[PBEsol+DMFT] Rh3CuAl4 [P4/mmm]: electronic heat capacity coefficient γ = 4.224 mJ/(mol K²)
[r2SCAN] RhGaSn [F-43m]: energy above hull = 86 meV/atom, cohesive energy = 4.26 eV/atom, states at Fermi level = 0.50 per eV per atom, unenhanced Sommerfeld coefficient = 3.51 mJ/(mol K²), density = 8.51 g/cm³, formation energy with spin-orbit coupling = -0.411 eV/atom